C6HBr2N3O6 (C2) (under an applied pressure of 4.5 GPa) was studied in r2SCAN+D3(BJ), where its first-shell C bond distance (max.) equals 1.465 Å and its relative change in volume ΔV/V0 equals -16.24 %.